DFT results

Task: estimate the r2SCAN+rVV10 result for triclinic C16H11BrCl2O2 (P-1, no. 2).
Answer: distance between the nearest carbon and hydrogen atoms 1.08 angstrom, distance between the nearest carbon and oxygen atoms 1.23 angstrom, distance between nearest carbon atoms 1.35 angstrom, distance between the nearest carbon and chlorine atoms 1.73 angstrom and distance between the nearest carbon and bromine atoms 1.90 angstrom

Task: estimate the r²SCAN result for monoclinic Mn2WV6 (C2/m, no. 12).
Answer: distance between the nearest vanadium and manganese atoms 2.49 angstrom and distance between the nearest tungsten and manganese atoms 2.57 angstrom

Task: estimate the r²SCAN result for monoclinic Pt8Pd2Ru (C2/m, no. 12).
Answer: distance between the nearest ruthenium and platinum atoms 2.73 angstrom, distance between nearest platinum atoms 2.74 angstrom and distance between nearest palladium atoms 2.77 angstrom

Q: What does r2SCAN+rVV10 give for monoclinic AuRb6H2Cl3 (C2/m, no. 12)?
A: The distance between the nearest rubidium and hydrogen atoms is 3.06 angstrom, the distance between the nearest rubidium and chlorine atoms is 3.17 angstrom and the distance between the nearest rubidium and gold atoms is 3.31 angstrom.

Q: What does r2SCAN+rVV10 give for monoclinic AgLaSrSe3 (P21/m, no. 11)?
A: The distance between the nearest silver and selenium atoms is 2.64 angstrom, the distance between the nearest lanthanum and selenium atoms is 2.97 angstrom and the distance between the nearest strontium and selenium atoms is 3.14 angstrom.

Q: What does r2SCAN+rVV10 give for orthorhombic Ca4SbS2 (Cmcm, no. 63)?
A: The distance between the nearest calcium and sulfur atoms is 2.74 angstrom and the distance between the nearest calcium and antimony atoms is 3.11 angstrom.

Q: What does r2SCAN+rVV10 give for orthorhombic RhSr4 (Cmce, no. 64)?
A: The distance between the nearest strontium and rhodium atoms is 2.88 angstrom.

Task: estimate the r²SCAN result for monoclinic ZrHf3Sc4 (C2/m, no. 12).
Answer: distance between the nearest scandium and hafnium atoms 3.15 angstrom and distance between the nearest scandium and zirconium atoms 3.19 angstrom

Q: What does r²SCAN give for orthorhombic Al3Ir2NiZr2Sc (Amm2, no. 38)?
A: The distance between the nearest nickel and aluminum atoms is 2.45 angstrom, the distance between the nearest iridium and aluminum atoms is 2.71 angstrom, the distance between the nearest zirconium and iridium atoms is 2.75 angstrom and the distance between the nearest scandium and iridium atoms is 2.78 angstrom.

Task: estimate the r²SCAN result for Ag5In2Ga4 (C2/m).
Answer: distance between nearest gallium atoms 2.56 angstrom, distance between the nearest silver and gallium atoms 2.67 angstrom and distance between the nearest indium and gallium atoms 2.78 angstrom

Task: estimate the r²SCAN result for tetragonal InAu2Pd9 (P4/mmm, no. 123).
Answer: distance between the nearest palladium and gold atoms 2.80 angstrom, distance between nearest palladium atoms 2.80 angstrom and distance between the nearest palladium and indium atoms 2.81 angstrom

Q: What does r2SCAN+rVV10 give for orthorhombic NdO4N (Pcca, no. 54)?
A: The distance between the nearest nitrogen and oxygen atoms is 1.20 angstrom and the distance between the nearest neodymium and oxygen atoms is 2.31 angstrom.

Q: What does r²SCAN give for cubic CoMoTi2 (Fm-3m, no. 225)?
A: The distance between the nearest titanium and cobalt atoms is 2.64 angstrom and the distance between the nearest titanium and molybdenum atoms is 2.64 angstrom.

Task: estimate the r²SCAN result for orthorhombic Pd2Ca2Ge3 (Cmcm, no. 63).
Answer: distance between nearest germanium atoms 2.44 angstrom, distance between the nearest palladium and germanium atoms 2.56 angstrom and distance between the nearest calcium and germanium atoms 2.99 angstrom

Q: What does r²SCAN give for tetragonal Fe2Cr (I4/mmm, no. 139)?
A: The distance between the nearest chromium and iron atoms is 2.48 angstrom and the distance between nearest iron atoms is 2.48 angstrom.

Q: What does r²SCAN give for orthorhombic Zn5MgSr6 (Cmmm, no. 65)?
A: The distance between the nearest strontium and zinc atoms is 3.33 angstrom and the distance between the nearest strontium and magnesium atoms is 3.47 angstrom.

Task: estimate the r2SCAN+rVV10 result for KHg2F8 (C2/m).
Answer: distance between the nearest mercury and fluorine atoms 1.96 angstrom and distance between the nearest potassium and fluorine atoms 2.56 angstrom

Q: What does r²SCAN give for cubic ZnMg (Pm-3m, no. 221)?
A: The distance between the nearest magnesium and zinc atoms is 2.83 angstrom.

Task: estimate the r²SCAN result for tetragonal AlIn4Sc5 (P4/mmm, no. 123).
Answer: distance between the nearest scandium and aluminum atoms 3.00 angstrom and distance between the nearest scandium and indium atoms 3.13 angstrom

Task: estimate the r2SCAN+rVV10 result for monoclinic AcAgRb2Br6 (P21/c, no. 14).
Answer: distance between the nearest silver and bromine atoms 2.83 angstrom, distance between the nearest actinium and bromine atoms 3.01 angstrom and distance between the nearest rubidium and bromine atoms 3.42 angstrom

Task: estimate the r2SCAN+U result for orthorhombic CoBaO2Br (Cmcm, no. 63).
Answer: distance between the nearest cobalt and oxygen atoms 1.83 angstrom, distance between the nearest barium and oxygen atoms 2.73 angstrom and distance between the nearest barium and bromine atoms 3.31 angstrom

Q: What does r²SCAN give for Rb2TeF7 (C2/c)?
A: The distance between the nearest tellurium and fluorine atoms is 1.99 angstrom and the distance between the nearest rubidium and fluorine atoms is 2.78 angstrom.

Task: estimate the r²SCAN result for orthorhombic Ni10ScY (Pmmm, no. 47).
Answer: distance between nearest nickel atoms 2.36 angstrom, distance between the nearest scandium and nickel atoms 2.69 angstrom and distance between the nearest yttrium and nickel atoms 2.79 angstrom

Task: estimate the r²SCAN result for monoclinic V2Ti2C3 (C2/m, no. 12).
Answer: distance between the nearest vanadium and carbon atoms 2.00 angstrom and distance between the nearest titanium and carbon atoms 2.11 angstrom